DFT results

r²SCAN+U run on Li4NiV3(PO4)4 (Pm) finished: energy of formation = -2.47 eV/atom
optB88-vdW run on NbRu₂Pt (P4/mmm) finished: density of states within about 0.2 eV of the Fermi level = 0.797 states/eV per atom, mean Fermi velocity = 4.622 10⁵ m/s
HSE06 run on CsAu(NH₃) (C2/c) finished: calculated least direct gap = 1.16 eV, calculated band gap with spin-orbit coupling = 1.08 eV, calculated least direct gap with spin-orbit coupling = 1.16 eV
HSE06 run on zinc-blende BSb finished: volume = 17.9 Å³/atom
r²SCAN run on Ba₂Ca₂Ni₃C₅ (C2/m) finished: shear modulus = 24.3 GPa, Young's modulus = 65.5 GPa, Poisson ratio = 0.35, density = 4.55 g/cm³, hydrostatic bulk modulus = 70.3 GPa, universal anisotropy index = 3.0
r²SCAN run on Ni₂Si on a Si(110) substrate, with Te segregated at the interface finished: interface energy = 1.21 J/m²
r²SCAN run on BaLaF₆ (P1̄) finished: shear modulus = 21.4 GPa, Young's modulus = 57.3 GPa, Poisson ratio = 0.34, density = 5.08 g/cm³, hydrostatic bulk modulus = 56.0 GPa, universal anisotropy index = 1.8
HSE06 run on eta-AuSn₄ (Ccce), inner-shell 4f7/2 electrons of Au atoms finished: binding energy from the Fermi level = 84.07 eV
HSE06 with spin–orbit coupling run on interface of Ge with Al₀.₈₁₂₅Ga₀.₁₈₇₅As₀.₈₇₅P₀.₁₂₅ (substrate: Ge(110)) finished: hole barrier from the first layer into the second = 1.181 eV, calculated first layer's gap = 0.716 eV, calculated second layer's gap = 1.984 eV
r²SCAN run on Cs₃Na₂HgF₉ (P3̄m1) finished: mean Bader charge (Cs) = 0.92 e, mean Bader charge (Na) = 0.90 e, mean Bader charge (Hg) = 1.71 e, mean Bader charge (F) = -0.70 e
HSE06 run on BaAgScTe₃ (P2₁/m) finished: electronic permittivity = 8.10, refractive index = 2.85, birefringence = 0.257, reflectance below the gap = 0.230, electronic polarisability = 31.2 Å³ per formula unit
r²SCAN run on Sr₂Rh₄PtB₄ (Fmmm) finished: net moment = 0.00 μB/atom
RPA@r²SCAN run on AlVO₄ (P2/c) (remark: doubtful: it includes the strain energy of another functional's geometry) finished: energy of formation = -2.70 eV/atom
r²SCAN with HSE06 band edges run on Ga3AlO6 (P-1), N on O's site, site 2i at 0.45 0.35 0.94 (remark: further charges may be stable) finished: unpaired electrons (charge 0) = 1, unpaired electrons (charge -1) = 0.00
r²SCAN run on ZrFeSb (F4̄3m) finished: bulk modulus = 115 GPa
r²SCAN run on triclinic KGdMo₂O₈ finished: Neel temperature = 0.25 K, mean field temperature = 0.93 K, Curie Weiss temperature = -1.2 K, magnon bandwidth = 0.057 meV, fastest magnon speed = 0.027 km/s, slowest magnon speed = 0.01 km/s
r²SCAN run on SrBi₂Mo₄O₁₆ (C2/c) finished: distance to the next valence band = 0.00 eV
HSE06 with spin–orbit coupling run on delafossite AgAlO2 (R-3m), holes finished: highest power factor over relaxation time (300 K) = 59 ×10¹⁰ W/(m K² s), highest power factor over relaxation time (600 K) = 100 ×10¹⁰ W/(m K² s), highest power factor over relaxation time (900 K) = 130 ×10¹⁰ W/(m K² s)
PET-OMat-S+D3(BJ) (machine-learned potential) run on CsKLaBiTe₄ (P2/m) (remark: without LO-TO splitting) finished: top optical phonon = 145 cm-1
r²SCAN run on AgMg₂F₆ (C2/m) finished: bulk modulus = 84 GPa
r²SCAN run on Ca₃Al₄Si₂ (P6̄2m) finished: colour CIELAB (L*) = 80, colour CIELAB (a*) = 2, colour CIELAB (b*) = -2, colour CIELAB (C*) = 3
r²SCAN run on Ba₂AmZrO₆ (P4/mmm) finished: distance to the next valence band of its spin = 0.64 eV
PET-OMat-S (machine-learned potential) run on InAlN₂ (P3m1), uniaxially strained by +1.5% along [0001], zero transverse strain finished: energy relative to the unstrained cell = 2.661 meV/atom, uniaxial stress, positive in tension = 4.316 GPa
vdW-DF3-opt2 run on Ba₂SrCd₂ (P3̄m1) finished: energy of formation = -0.24 eV/atom